Calculated properties

compound & symmetry & method & remark & result \\
\hline
NbTiSr$_2$O$_6$ & P4/mmm & DFT (PBE) & - & volume of the unit cell (10 atoms) 128.6 Å³; volume per atom 12.86 Å³ \\
Al$_3$IrNb$_2$ & P6$_3$/mmc & SevenNet-l3i5 (machine-learned potential) & - & volume of the unit cell (12 atoms) 188.7 Å³ \\
Zn$_7$S$_6$Te & Imm2 & DFT (PBEsol) & - & volume of the unit cell 568.4 Å³; number of atoms in the cell 28 \\
1T''-niobium ditelluride & - & HSE06+D3(BJ) & - & volume of the unit cell 428.8 Å³; number of formula units Z 6 \\
SnGeSi & P3m1 & DFT (PBEsol) & - & volume of the unit cell 153.4 Å³; number of atoms in the cell 6; volume per atom 25.57 Å³ \\
SnRhSm & P-62m & r2SCAN meta-GGA & - & volume of the unit cell (Z = 3) 194.9 Å³ \\
Mo$_3$Ti$_3$Ge$_2$Si & P-62m & SevenNet-l3i5 (machine-learned potential) & - & volume of the unit cell 139.5 Å³; number of formula units Z 1 \\
Ni$_3$ZrGe$_2$Si$_2$ & Pm & SevenNet-l3i5 (machine-learned potential) & - & volume of the unit cell 115.9 Å³; number of atoms in the cell 8; volume per atom 14.48 Å³ \\
SrGe2S5 & Cm & r2SCAN meta-GGA & - & volume of the unit cell 877.8 Å³; number of atoms in the cell 32 \\
VOSe & Cmmm & DFT (PBEsol) & - & volume of the unit cell 167.2 Å³; number of atoms in the cell 12 \\
AgCu$_4$Sr & F-43m & revTPSS & - & volume of the unit cell 372.1 Å³; number of atoms in the cell 24 \\
TiFe5 & F-43m & r2SCAN meta-GGA & - & volume of the unit cell 305.8 Å³; number of formula units Z 4; volume per atom 12.74 Å³ \\
TaSi$_3$C$_2$Ge$_2$ & P-4m2 & DFT (PBEsol) & - & volume of the unit cell 115.5 Å³; number of formula units Z 1 \\
L12 Pd$_3$Au & Pm-3m & DFT (PBEsol) & - & volume of the unit cell 60.53 Å³; number of formula units Z 1 \\
Ga3AlNSb3 & P3m1 & SevenNet-l3i5 (machine-learned potential) & - & volume of the unit cell 201.1 Å³; number of formula units Z 1 \\
Na$_4$P$_2$Se$_6$ & C2/m & r²SCAN+rVV10 & - & volume of the unit cell (Z = 2) 608.4 Å³ \\
Ga$_3$In$_2$AlAs$_6$ & Cm & r2SCAN meta-GGA & - & volume of the unit cell (Z = 2) 591.2 Å³ \\
Pt$_2$Ca$_2$Ge & C2/c & r2SCAN meta-GGA & - & volume of the unit cell 420.6 Å³; number of formula units Z 4; volume per atom 21.03 Å³ \\
TaHfN$_2$ & P-6m2 & PET-OMat-S (machine-learned potential) & - & volume of the unit cell (4 atoms) 45.45 Å³ \\
Al$_2$Os & I4/mmm & HSE06+D3 & - & volume of the unit cell (Z = 2) 79.38 Å³ \\
MnSrF$_4$ & I4/mcm & DFT (PBE) & - & volume of the unit cell (Z = 4) 365.7 Å³ \\
Cu$_4$NaS$_4$ & P-3m1 & r2SCAN meta-GGA & - & volume of the unit cell (9 atoms) 150.5 Å³ \\
TiSiC2 & R3m & DFT (PBEsol) & - & volume of the unit cell (hexagonal axes, Z = 3) 139.1 Å³; volume per atom 11.59 Å³ \\
CoMnBaP$_2$ & I-4m2 & r²SCAN+rVV10 & doubtful: the cells may be in different spin or electronic states, so their differences needn't come from the stated change & volume of the unit cell (Z = 2) 177.1 Å³; volume per atom 17.71 Å³ \\
ordered Sr$_3$Mg$_{1.5}$Zn$_{0.5}$Cu & Cmmm & r2SCAN meta-GGA & - & volume of the unit cell 762.2 Å³; number of atoms in the cell 24 \\
lautite (CuAsS) & Pnma & r2SCAN meta-GGA & - & volume of the unit cell 231.2 Å³; number of atoms in the cell 12; volume per atom 19.27 Å³ \\
ilmenite-type magnesium metagermanate & - & DFT-LDA & - & volume of the unit cell (hexagonal axes, 30 atoms) 285.7 Å³ \\
Sr2PdO3 & Immm & DFT (PBE) & - & volume of the unit cell 186.3 Å³; number of atoms in the cell 12 \\
SnGaLiS$_4$ & I-4 & r²SCAN+rVV10 & - & volume of the unit cell (Z = 2) 319.6 Å³; volume per atom 22.83 Å³ \\
Ti$_2$ZnMg$_3$Si$_2$O$_{12}$ & P1 & DFT (PBEsol) & - & volume of the unit cell 217.6 Å³; number of formula units Z 1 \\
HfCo3Si4 & Pm & DFT-LDA & - & volume of the unit cell 191.5 Å³; number of atoms in the cell 16 \\
indium disilicate & Fd-3m & HSE06 hybrid DFT & - & volume of the unit cell 834.8 Å³; number of formula units Z 8 \\